Simulation summary

- CaNi2Si2 (calcium nickel silicide) in I4/mmm: PET-OMat-S (machine-learned potential) cell volume V 153.2 Å³, number of atoms in the cell 10
- BiSbSeTe2 in Cm: r2SCAN+D3(BJ) cell volume V 958.2 Å³, number of atoms in the cell 30